First-principles data

1. HfSnS3 (R-3): r²SCAN unit cell volume (hexagonal axes, 30 atoms) 769.8 Å³
2. CH6N4O4 (P21/c): r²SCAN+D4 unit cell volume (60 atoms) 516.7 Å³